First-principles data

r²SCAN+rVV10 gives the (001) nitryl fluoride surface (Cc) a surface energy per unit area of 0.1 J/m2.

r²SCAN predicts that the (102) BaCaNi<sub>3</sub>Ge<sub>2</sub> surface (Pmma) (spin-paired calculation) has a surface energy per unit area of 1.0 J/m2.